According to r2SCAN, a random alloy of Ti2Al0.75Sn0.25C (P63/mmc) has a mixing energy of -18.7 meV/atom, an interaction parameter of -0.399 eV per shared site, a density of 4.65 g/cm³ and a volume above Vegard's law of -0.2 %. According to r²SCAN+rVV10, a random alloy of Cd0.625Ag0.375S (P63mc) has a mixing energy of 41.1 meV/atom, an interaction parameter of 0.351 eV per shared site, a net spin moment of 0.00 μB/atom, a density of 4.94 g/cm³ and a volume above Vegard's law of 0.4 %. At the r2SCAN level, a random substitutional alloy of V1.5Sb0.5O5 (C2/c) shows a mixing energy of 1.1 meV/atom, an interaction parameter of 0.020 eV per shared site, a density of 4.87 g/cm³ and a volume above Vegard's law of 0.5 %. At the r2SCAN level, a random substitutional alloy of CuIn0.625Ga0.375Se2 (I-42d) shows a mixing energy of 4.7 meV/atom, an interaction parameter of 0.081 eV per shared site, a density of 5.64 g/cm³ and a volume above Vegard's law of 0.0 %. At the r²SCAN+rVV10 level, a random substitutional alloy of Hg0.364Mg0.636S (F-43m) shows a mixing energy of 4.9 meV/atom, an interaction parameter of 0.042 eV per shared site, a density of 4.25 g/cm³ and a volume above Vegard's law of -0.3 %. At the r²SCAN+U level, a random substitutional alloy of YTi0.25Cr0.75O3 (Pnma) shows a mixing energy of 3.6 meV/atom, an interaction parameter of 0.095 eV per shared site, a net spin moment of 0.00 μB/atom, a density of 5.61 g/cm³ and a volume above Vegard's law of 0.0 %.